With PBE with spin-orbit coupling, by independent particles and with the shift to HSE06's gap, where absorption reaches 1 per μm, we obtain for TlLu(SO4)2 (R-3) (gap: HSE06, wavelength: 589, thickness: 500) (remark: by direct transitions alone, 0.61 eV above the indirect gap) an E(α = 1 μm⁻¹) with SOC of 6.74 eV. With r2SCAN with spin-orbit coupling, by independent particles and with the shift to HSE06's gap, where absorption reaches 1 per μm, we obtain for Al1 O4 W1 (C2/m) (gap: HSE06, wavelength: 589, thickness: 500) an E(α = 1 μm⁻¹) with SOC of 2.40 eV. Calculations on lead magnesium niobate (P-3m1) (gap: HSE06, wavelength: 589, thickness: 500) with PBE with spin-orbit coupling, by independent particles and with the shift to HSE06's gap, where absorption reaches 1 per μm yield an E(α = 1 μm⁻¹) with SOC of 3.34 eV.